DFT results

Compound, Space group, Method, Product of resistivity and electron mean free path along the least favourable axis [×10⁻¹⁶ Ω m²]
Y2NiPtC, P4/mmm, r2SCAN, 21.5
titanium niobium carbide TiNbC, R-3m, r2SCAN, 21.5